{"compound": "Pd8In2Sn", "space_group": "C2/m", "method": "DFT (r2SCAN)", "electrons per atom (filled shells, Pd 4d)": 9.4, "band centre from the Fermi level (filled shells, Pd 4d) [eV]": -2.78, "electrons per atom (filled shells, In 5s)": 1.1, "band centre from the Fermi level (filled shells, In 5s) [eV]": -6.46, "electrons per atom (filled shells, In 5p)": 2.0, "band centre from the Fermi level (filled shells, In 5p) [eV]": -3.74}
{"compound": "LaYNi₂Al₄", "space_group": "Amm2, orthorhombic", "method": "DFT (r2SCAN)", "electrons per atom (filled shells, La 5d)": 2.4, "band centre from the Fermi level (filled shells, La 5d) [eV]": -2.11, "electrons per atom (filled shells, La 4f)": 0.2, "band centre from the Fermi level (filled shells, La 4f) [eV]": -1.60, "electrons per atom (filled shells, Y 4d)": 2.0, "band centre from the Fermi level (filled shells, Y 4d) [eV]": -2.01}
{"compound": "LaRhIn₂", "space_group": "Cmcm, orthorhombic", "method": "DFT (r2SCAN)", "electrons per atom (filled shells, La 5d)": 2.1, "band centre from the Fermi level (filled shells, La 5d) [eV]": -2.75, "electrons per atom (filled shells, La 4f)": 0.2, "band centre from the Fermi level (filled shells, La 4f) [eV]": -1.88, "electrons per atom (filled shells, Rh 4d)": 8.4, "band centre from the Fermi level (filled shells, Rh 4d) [eV]": -2.50}
{"compound": "LiPrGe₂", "space_group": "Pnma, orthorhombic", "method": "DFT (r2SCAN)", "electrons per atom (filled shells, Pr 5d)": 2.2, "band centre from the Fermi level (filled shells, Pr 5d) [eV]": -2.43, "electrons per atom (filled shells, Ge 4s)": 1.4, "band centre from the Fermi level (filled shells, Ge 4s) [eV]": -8.81, "electrons per atom (filled shells, Ge 4p)": 3.0, "band centre from the Fermi level (filled shells, Ge 4p) [eV]": -2.86}
{"compound": "Mn₂Ni₉Bi", "space_group": "P4/mmm, tetragonal", "method": "DFT (r2SCAN)", "electrons per atom (filled shells, Mn 3d)": 5.7, "band centre from the Fermi level (filled shells, Mn 3d) [eV]": -2.61, "electrons per atom (filled shells, Ni 3d)": 8.8, "band centre from the Fermi level (filled shells, Ni 3d) [eV]": -2.05, "electrons per atom (filled shells, Bi 6s)": 1.7, "band centre from the Fermi level (filled shells, Bi 6s) [eV]": -12.22}
{"compound": "C8H22N8NiO10", "space_group": "P-1", "method": "r²SCAN+rVV10", "electrons per atom (filled shells, Ni 3d)": 8.2, "band centre from the valence band top (filled shells, Ni 3d) [eV]": -1.07, "electrons per atom (filled shells, C 2p)": 2.1, "band centre from the valence band top (filled shells, C 2p) [eV]": -6.36, "electrons per atom (filled shells, O 2p)": 4.8, "band centre from the valence band top (filled shells, O 2p) [eV]": -4.06}
{"compound": "SrHfV₂O₈", "space_group": "C2/m, monoclinic", "method": "DFT (r2SCAN)", "electrons per atom (filled shells, Hf 5d)": 1.6, "band centre from the valence band top (filled shells, Hf 5d) [eV]": -3.10, "electrons per atom (filled shells, V 3d)": 2.9, "band centre from the valence band top (filled shells, V 3d) [eV]": -2.93, "electrons per atom (filled shells, O 2p)": 4.9, "band centre from the valence band top (filled shells, O 2p) [eV]": -1.91}
{"compound": "TlBiIn2Br6", "space_group": "P21/c", "method": "r²SCAN+rVV10", "electrons per atom (filled shells, Tl 6s)": 1.9, "band centre from the valence band top (filled shells, Tl 6s) [eV]": -4.02, "electrons per atom (filled shells, Tl 6p)": 0.8, "electrons per atom (filled shells, Bi 6s)": 2.0, "band centre from the valence band top (filled shells, Bi 6s) [eV]": -10.12, "electrons per atom (filled shells, Bi 6p)": 2.0}
{"compound": "orthorhombic GdFeO₃", "method": "r²SCAN+U", "electrons per atom (filled shells, O 2p)": 5.0, "band centre from the valence band top (filled shells, O 2p) [eV]": -2.47}
{"compound": "NaBaY(BO₃)₂", "space_group": "R3̄, rhombohedral", "method": "DFT (r2SCAN)", "electrons per atom (filled shells, Ba 5p)": 5.9, "band centre from the valence band top (filled shells, Ba 5p) [eV]": -10.69, "electrons per atom (filled shells, Y 4d)": 1.2, "band centre from the valence band top (filled shells, Y 4d) [eV]": -3.18, "electrons per atom (filled shells, B 2p)": 1.1, "band centre from the valence band top (filled shells, B 2p) [eV]": -4.09}
{"compound": "RbAg2HfF8", "space_group": "C2/m", "method": "DFT (r2SCAN)", "electrons per atom (filled shells, F 2p)": 5.6, "band centre from the valence band top (filled shells, F 2p) [eV]": -3.87}
{"compound": "C₁₈H₁₅IO", "space_group": "P2₁, monoclinic", "method": "r²SCAN+rVV10", "electrons per atom (filled shells, I 5p)": 5.0, "band centre from the valence band top (filled shells, I 5p) [eV]": -0.98}
{"compound": "TaCuGaAl", "space_group": "Pmmm, orthorhombic", "method": "DFT (r2SCAN)", "electrons per atom (filled shells, Ga 4p)": 2.4, "band centre from the Fermi level (filled shells, Ga 4p) [eV]": -4.21, "electrons per atom (filled shells, Al 3p)": 2.2, "band centre from the Fermi level (filled shells, Al 3p) [eV]": -4.36}
{"compound": "BaSn(PO4)2", "space_group": "C2/m", "method": "DFT (r2SCAN)", "electrons per atom (filled shells, Ba 5p)": 6.0, "band centre from the valence band top (filled shells, Ba 5p) [eV]": -10.09, "electrons per atom (filled shells, Sn 5s)": 0.6, "band centre from the valence band top (filled shells, Sn 5s) [eV]": -8.15, "electrons per atom (filled shells, Sn 5p)": 0.9, "band centre from the valence band top (filled shells, Sn 5p) [eV]": -5.66}
{"compound": "Y₂Mn₃FeGe₄", "space_group": "P4̄m2, tetragonal", "method": "DFT (r2SCAN)", "electrons per atom (filled shells, Ge 4s)": 1.4, "band centre from the Fermi level (filled shells, Ge 4s) [eV]": -9.48, "electrons per atom (filled shells, Ge 4p)": 3.3, "band centre from the Fermi level (filled shells, Ge 4p) [eV]": -3.44}
{"compound": "Y₂MgZrN", "space_group": "P4/mmm, tetragonal", "method": "DFT (r2SCAN)", "electrons per atom (filled shells, Y 4d)": 2.1, "band centre from the Fermi level (filled shells, Y 4d) [eV]": -1.50, "electrons per atom (filled shells, Zr 4d)": 2.9, "band centre from the Fermi level (filled shells, Zr 4d) [eV]": -1.55, "electrons per atom (filled shells, N 2p)": 4.1, "band centre from the Fermi level (filled shells, N 2p) [eV]": -3.99}